According to HISS, AlTi₂N (space group P6₃/mmc, #194) (uniaxial strain ∥ [11̄00]: +2%, transverse dimensions constant) has a calculated electronic band gap of 0.0 eV. Experiment gives unstrained AlTi2N (MAX phase, P63/mmc) a band gap of 0 eV (a metal, no gap).
At the r2SCAN level, La6Ir3In (space group P21/m) shows a La-5d N(EF) per eV per La atom of 0.65, a La-4f N(EF) per eV per La atom of 0.061, an Ir-5d N(EF) per eV per Ir atom of 0.095, an In-5s N(EF) per eV per In atom of 0.022 and an In-5p N(EF) per eV per In atom of 0.65.
At the r2SCAN level, Pd5AgZn6 (space group Cmmm) shows an average volume per atom of 14 Å³/atom.
According to r²SCAN+rVV10 shifted to the HSE06 gap, La₂BaGe₂S₈ (space group Cc, #9) has a direct-transition absorption onset at α = 1 × 10⁴ cm⁻¹ of 3.53 eV, a calculated excess of the optical onset over the energy gap of 0.12 eV, a direct-transition absorption onset at α = 10 × 10⁴ cm⁻¹ of 4.18 eV, an optical absorption coefficient for vertical transitions at a wavelength of 589 nm of 0.00 per μm and a η_max of an ideal 0.5 μm thick solar cell (direct transitions only) of 1.2 %.
At the r²SCAN+SOC level, ZnPtCoZr (space group F4̄3m, #216) shows a magnetocrystalline anisotropy energy per unit volume of -3.65 MJ/m³ and a MCA energy of -1.4 meV per magnetic atom.
At the r²SCAN+rVV10 level, ML MoS₂ covered by Mg(OH)₂(0001) [P3̄m1] (remark: an idealized interface; this method failed its lab check) shows an inverse interfacial capacitance density at fixed ionic positions of 7.5 m²/F and an excess equivalent oxide thickness Δteq at fixed ionic positions of 2.6 Å.
According to r²SCAN+U+rVV10, CoCu₂Br₄ (space group I4̄2m, #121) has a me* of 9.00 m_e.
At the r2SCAN level, AgHoSe₂ (space group P2₁2₁2₁, #19) (remark: signs depend on the cell's orientation) shows a piezo coefficient d14 of -1.1 pC/N, a piezo coefficient d25 of 1.5 pC/N and a piezo coefficient d36 of 5.2 pC/N.